First-principles data

Task: estimate the r2SCAN+rVV10 result for RhIrTe4 [P2/m].
Answer: CIELAB lightness L* 77, colour parameter a* 0.00, colour coordinate b* -2 and metric chroma C*ab 2

Task: estimate the r²SCAN result for Ba3In(BO3)3 [R-3, #148].
Answer: static εr 10.5

Q: What does r2SCAN+rVV10 give for BaScBi3 [Pbcm]?
A: The bulk resistivity times mean free path along the axis where the product is largest is 780 ×10⁻¹⁶ Ω m².

Q: What does r²SCAN give for Hf3Co2Ir [Cmmm, #65]?
A: The average volume of hafnium atoms by Bader partitioning is 13.5 Å^3, the average volume of cobalt atoms by Bader partitioning is 17.3 Å^3 and the average volume of iridium atoms by Bader partitioning is 23.9 Å^3.